[r²SCAN] AcAl₂ in P6/mmm: average Ac Bader charge = 1.53 e, average Al Bader charge = -0.77 e
[r2SCAN+rVV10] BaCuAs in P6̄m2: bulk modulus = 60 GPa
[GGA-PBEsol] Ru3CoNi2 in Cm, (010) surface, 7.8 Å film: E_surf = 3.07 J m⁻²
[r2SCAN with HSE06 band edges] InF3 in R-3c, interstitial F: ZPL of the conduction-band-to-defect transition (initial charge state 0) = 3.80 eV, E_rel (e⁻ capture at q = 0) = 2.60 eV, avg. phonon energy (e⁻ capture at q = 0) = 47 meV, S (Huang–Rhys, lower bound) for e⁻ capture at q = 0 = 55.8, configuration-coordinate crossing-point barrier for electron capture by the 0 charge state = 0.14 eV, Eem (radiative e⁻ capture, initial charge 0) = 1.20 eV